r²SCAN gives L21 Fe2TiGa a largest atomic moment of 2.56 μB, a magnetisation of 0.81 T and a size of the spin polarisation at Fermi level of 67 %.
r²SCAN predicts that CuHfF2 in I-4 (remark: the magnetic order is undecided) has a largest atomic moment of 0.16 μB, a magnetisation of 0.01 T, a size of the spin polarisation at Fermi level of 1 % and a lead of parallel spins over the best other order of -5 meV per magnetic atom.
r²SCAN predicts that GeIr2O6 in P-421m has a largest atomic moment of 0.32 μB, a magnetisation of 0.00 T, a size of the spin polarisation at Fermi level of 0.00 % and a lead of parallel spins over the best other order of -12 meV per magnetic atom.
r²SCAN gives Co2Ni2Cu in P-3m1 (remark: the magnetic order is undecided) a largest atomic moment of 1.93 μB, a magnetisation of 0.00 T, a size of the spin polarisation at Fermi level of 0.00 % and a lead of parallel spins over the best other order of 0.0 meV per magnetic atom.
r²SCAN gives V2Pd4Au3 in Immm a largest atomic moment of 1.73 μB, a magnetisation of 0.00 T, a size of the spin polarisation at Fermi level of 0.00 % and a lead of parallel spins over the best other order of -143 meV per magnetic atom.
r²SCAN predicts that CoPd3Cu4 in Im-3m (remark: the magnetic order is undecided) has a largest atomic moment of 1.97 μB, a magnetisation of 0.00 T, a size of the spin polarisation at Fermi level of 0.00 % and a lead of parallel spins over the best other order of -3 meV per magnetic atom.
r²SCAN+rVV10 predicts that TcClF3 in P21 has a largest atomic moment of 1.49 μB, a magnetisation of 0.00 T and a lead of parallel spins over the best other order of -49 meV per magnetic atom.
r²SCAN gives Ca8N in Fm-3m a largest atomic moment of 0.05 μB, a magnetisation of 0.03 T and a size of the spin polarisation at Fermi level of 2 %.
r²SCAN predicts that Li4Sn3V5O16 in P1 has a largest atomic moment of 1.54 μB, a magnetisation of 0.00 T and a lead of parallel spins over the best other order of -2 meV per magnetic atom.
r²SCAN predicts that Mn3OF5 in C2/m has a largest atomic moment of 4.21 μB, a magnetisation of 0.00 T and a lead of parallel spins over the best other order of -28 meV per magnetic atom.
HSE06 predicts that Gd3H2C3O11 in P3 (remark: the magnetic order is undecided) has a largest atomic moment of 6.90 μB, a magnetisation of 0.41 T and a lead of parallel spins over the best other order of 0.0 meV per magnetic atom.
r²SCAN gives TiPdSb in F-43m (remark: the magnetic order is undecided) a largest atomic moment of 0.89 μB, a magnetisation of 0.00 T, a size of the spin polarisation at Fermi level of 0.00 % and a lead of parallel spins over the best other order of 0.0 meV per magnetic atom.
r²SCAN predicts that MgMnSn in P4/nmm has a largest atomic moment of 3.88 μB, a magnetisation of 0.00 T, a size of the spin polarisation at Fermi level of 0.00 % and a lead of parallel spins over the best other order of -34 meV per magnetic atom.
r²SCAN gives CeFeGe2 in Immm a largest atomic moment of 2.17 μB, a magnetisation of 0.00 T and a size of the spin polarisation at Fermi level of 0.00 %.
r²SCAN+rVV10 predicts that Ag3MoSe4 in P-43m has a largest atomic moment of 0.80 μB, a magnetisation of 0.05 T, a size of the spin polarisation at Fermi level of 100 % and a lead of parallel spins over the best other order of 12 meV per magnetic atom.
r²SCAN gives Hf6CoGa2 in P-62m (remark: the magnetic order is undecided) a largest atomic moment of 0.08 μB, a magnetisation of 0.02 T and a size of the spin polarisation at Fermi level of 12 %.
r²SCAN gives Tm6Ni2Si in Immm (remark: 4f moments left out; the magnetic order is undecided) a largest atomic moment of 0.11 μB, a magnetisation of 0.01 T, a size of the spin polarisation at Fermi level of 2 % and a lead of parallel spins over the best other order of 1 meV per magnetic atom.
r²SCAN predicts that AuHf8Zr7O32 in P1 (remark: the magnetic order is undecided) has a largest atomic moment of 0.39 μB, a magnetisation of 0.02 T and a lead of parallel spins over the best other order of 0.0 meV per magnetic atom.
r²SCAN gives CrRhSn2 in P4/mmm a largest atomic moment of 3.75 μB, a magnetisation of 0.00 T, a size of the spin polarisation at Fermi level of 0.00 % and a lead of parallel spins over the best other order of -73 meV per magnetic atom.
r²SCAN gives Fe5Co6Si in Immm a largest atomic moment of 3.14 μB, a magnetisation of 2.18 T, a size of the spin polarisation at Fermi level of 4 % and a lead of parallel spins over the best other order of 158 meV per magnetic atom.
r²SCAN predicts that spinel ZnV2S4 has a largest atomic moment of 1.65 μB and a magnetisation of 0.00 T.
r²SCAN gives CoIr5 in Cmmm a largest atomic moment of 2.03 μB, a magnetisation of 0.00 T, a size of the spin polarisation at Fermi level of 0.00 % and a lead of parallel spins over the best other order of -145 meV per magnetic atom.
r²SCAN+rVV10 gives Y2CuSe in R-3m (remark: the magnetic order is undecided) a largest atomic moment of 0.07 μB, a magnetisation of 0.00 T, a size of the spin polarisation at Fermi level of 0.00 % and a lead of parallel spins over the best other order of -2 meV per magnetic atom.
r²SCAN gives ZnMnO2 in Pna21 a largest atomic moment of 3.93 μB, a magnetisation of 0.00 T and a lead of parallel spins over the best other order of -121 meV per magnetic atom.